Calculated properties

formula; symmetry; method; result
Mg2ZrZn6 intermetallic; P6/mmm; r²SCAN; "4d orbital population per Zr atom (occupied states) 3.8; centre of gravity of the occupied Zr 4d states with respect to the Fermi energy -1.76 eV; 3d orbital population per Zn atom (occupied states) 10; centre of gravity of the occupied Zn 3d states with respect to the Fermi energy -7.53 eV"
KAg2Cl3; Cmcm; r²SCAN+rVV10; "3p orbital population per K atom (occupied states) 6.0; barycentre of the filled part of the K 3p band referenced to the valence band edge Ev -12.70 eV; 4d orbital population per Ag atom (occupied states) 9.9; barycentre of the filled part of the Ag 4d band referenced to the valence band edge Ev -1.97 eV; 3p orbital population per Cl atom (occupied states) 5.7; barycentre of the filled part of the Cl 3p band referenced to the valence band edge Ev -2.83 eV"
HfNb2Al2; P4/mbm; r²SCAN; "5d orbital population per Hf atom (occupied states) 2.9; centre of gravity of the occupied Hf 5d states with respect to the Fermi energy -1.48 eV; 4d orbital population per Nb atom (occupied states) 4.4; centre of gravity of the occupied Nb 4d states with respect to the Fermi energy -1.55 eV; 3p orbital population per Al atom (occupied states) 2.2; centre of gravity of the occupied Al 3p states with respect to the Fermi energy -2.39 eV"
La4SnSe2S; Imma; r²SCAN+rVV10; "5d orbital population per La atom (occupied states) 2.0; 4f orbital population per La atom (occupied states) 0.2; centre of gravity of the occupied La 4f states with respect to the Fermi energy -2.09 eV; 5s orbital population per Sn atom (occupied states) 1.3; centre of gravity of the occupied Sn 5s states with respect to the Fermi energy -6.98 eV; 5p orbital population per Sn atom (occupied states) 2.9"
BaGeWO6; P-31c; r²SCAN; "5d orbital population per W atom (occupied states) 3.0; barycentre of the filled part of the W 5d band referenced to the valence band edge Ev -3.91 eV; 2p orbital population per O atom (occupied states) 5.0; barycentre of the filled part of the O 2p band referenced to the valence band edge Ev -2.07 eV"
Ba2 F2 Ge1 S3; Pnma; r²SCAN; "5p orbital population per Ba atom (occupied states) 6.0; barycentre of the filled part of the Ba 5p band referenced to the valence band edge Ev -11.04 eV; 4s orbital population per Ge atom (occupied states) 1.2; barycentre of the filled part of the Ge 4s band referenced to the valence band edge Ev -9.46 eV; 4p orbital population per Ge atom (occupied states) 1.9; barycentre of the filled part of the Ge 4p band referenced to the valence band edge Ev -4.75 eV"
radium lead fluoride Ra2PbF6; Immm; r²SCAN; "6s orbital population per Pb atom (occupied states) 1.9; barycentre of the filled part of the Pb 6s band referenced to the valence band edge Ev -4.34 eV; 6p orbital population per Pb atom (occupied states) 0.7; barycentre of the filled part of the Pb 6p band referenced to the valence band edge Ev -2.78 eV; 2p orbital population per F atom (occupied states) 5.8; barycentre of the filled part of the F 2p band referenced to the valence band edge Ev -1.98 eV"
La4Ag3O4S4; I-42m; r²SCAN; "4d orbital population per Ag atom (occupied states) 9.8; centre of gravity of the occupied Ag 4d states with respect to the Fermi energy -3.45 eV; 5d orbital population per La atom (occupied states) 1.3; centre of gravity of the occupied La 5d states with respect to the Fermi energy -2.86 eV; 4f orbital population per La atom (occupied states) 0.2; centre of gravity of the occupied La 4f states with respect to the Fermi energy -1.93 eV"
cesium beryllium fluoride CsBeF3; Pnma; r²SCAN; "5p orbital population per Cs atom (occupied states) 5.9; barycentre of the filled part of the Cs 5p band referenced to the valence band edge Ev -4.14 eV; 2p orbital population per F atom (occupied states) 5.7; barycentre of the filled part of the F 2p band referenced to the valence band edge Ev -1.35 eV"
ZrZnGe; P4/nmm; r²SCAN; "4p orbital population per Ge atom (occupied states) 3.4; centre of gravity of the occupied Ge 4p states with respect to the Fermi energy -3.85 eV"
magnesium nickel phosphide Mg2Ni9P3; C2/c; r²SCAN; "3d orbital population per Ni atom (occupied states) 8.9; centre of gravity of the occupied Ni 3d states with respect to the Fermi energy -2.20 eV; 3p orbital population per P atom (occupied states) 3.9; centre of gravity of the occupied P 3p states with respect to the Fermi energy -5.91 eV"
La12Ni6Zn; Im-3; r²SCAN; "5d orbital population per La atom (occupied states) 2.3; centre of gravity of the occupied La 5d states with respect to the Fermi energy -1.56 eV; 4f orbital population per La atom (occupied states) 0.2; centre of gravity of the occupied La 4f states with respect to the Fermi energy -1.42 eV; 3d orbital population per Ni atom (occupied states) 8.8; centre of gravity of the occupied Ni 3d states with respect to the Fermi energy -2.14 eV"
Y3Mg3Zn2Ga; P-62m; r²SCAN; "4d orbital population per Y atom (occupied states) 2.4; centre of gravity of the occupied Y 4d states with respect to the Fermi energy -1.44 eV; 3d orbital population per Zn atom (occupied states) 9.9; centre of gravity of the occupied Zn 3d states with respect to the Fermi energy -7.07 eV; 4s orbital population per Ga atom (occupied states) 1.5; centre of gravity of the occupied Ga 4s states with respect to the Fermi energy -6.48 eV"
C20H10F2N2O2; P-1; r²SCAN+rVV10; "2p orbital population per N atom (occupied states) 3.5; barycentre of the filled part of the N 2p band referenced to the valence band edge Ev -3.61 eV; 2p orbital population per F atom (occupied states) 5.3; barycentre of the filled part of the F 2p band referenced to the valence band edge Ev -6.52 eV"
La8Sn5Bi; I-4; r²SCAN; "5d orbital population per La atom (occupied states) 2.0; centre of gravity of the occupied La 5d states with respect to the Fermi energy -1.90 eV; 4f orbital population per La atom (occupied states) 0.1; centre of gravity of the occupied La 4f states with respect to the Fermi energy -1.33 eV; 5s orbital population per Sn atom (occupied states) 1.4; centre of gravity of the occupied Sn 5s states with respect to the Fermi energy -6.99 eV"
FeCoRh4Ga2 intermetallic; P4/mmm; r²SCAN; "3d orbital population per Fe atom (occupied states) 6.4; centre of gravity of the occupied Fe 3d states with respect to the Fermi energy -3.90 eV; 3d orbital population per Co atom (occupied states) 7.6; centre of gravity of the occupied Co 3d states with respect to the Fermi energy -2.09 eV; 4d orbital population per Rh atom (occupied states) 8.4; centre of gravity of the occupied Rh 4d states with respect to the Fermi energy -2.80 eV"